Calculated properties

1. CrO2 (Pbcn): r²SCAN+U, harmonic, at constant volume r2SCAN+U harmonic constant-volume heat capacity at 298 K 54.0 J/(mol K)
2. Mg3MnO4 (R-3m): harmonic phonons (r²SCAN+U, with PBEsol+U's Born charges) r2SCAN+U harmonic constant-volume heat capacity at 298 K 153.6 J/(mol K)
3. CuFeO3 (R-3): r²SCAN+U, harmonic, at constant volume r2SCAN+U harmonic constant-volume heat capacity at 298 K 96.5 J/(mol K)
4. Be2CoCuO4 (P-3m1): r²SCAN+U, harmonic, at constant volume r2SCAN+U harmonic constant-volume heat capacity at 298 K 122.4 J/(mol K)
5. Cu2FeAlO4 (P-3m1): harmonic phonons (r²SCAN+U, with PBEsol+U's Born charges) r2SCAN+U harmonic constant-volume heat capacity at 298 K 149.6 J/(mol K)
6. FLi2O2V (P63/mmc): harmonic phonons (r²SCAN+U, with PBEsol+U's Born charges) r2SCAN+U harmonic constant-volume heat capacity at 298 K 109.8 J/(mol K), r2SCAN+U lattice heat capacity per unit volume at 298 K in the harmonic approximation 3.75 MJ/(m³·K)
7. O2Ti-OI: r²SCAN+U, harmonic, at constant volume r2SCAN+U harmonic constant-volume heat capacity at 298 K 53.7 J/(mol K) [observed: heat capacity 53.7 J/(mol K) (brookite, 292 to 322 K)]
8. BeMgTe2 (I-42d): r²SCAN+U, harmonic, at constant volume r2SCAN+U harmonic constant-volume heat capacity at 298 K 89.2 J/(mol K)
9. BaCuO2 (P4/mmm): r²SCAN+U, harmonic, at constant volume r2SCAN+U harmonic constant-volume heat capacity at 298 K 88.0 J/(mol K)
10. O2W (Pna21): r²SCAN+U, harmonic, at constant volume r2SCAN+U harmonic constant-volume heat capacity at 298 K 53.7 J/(mol K) [observed: O2W (P21/c): heat capacity 13.32 cal/(mol K) (298 K)]
11. Ag2CuFeO4 (P2/m): r²SCAN+U, harmonic, at constant volume r2SCAN+U harmonic constant-volume heat capacity at 298 K 161.6 J/(mol K)
12. Cd3MnO4 (Cmmm): r²SCAN+U, harmonic, at constant volume r2SCAN+U harmonic constant-volume heat capacity at 298 K 176.8 J/(mol K)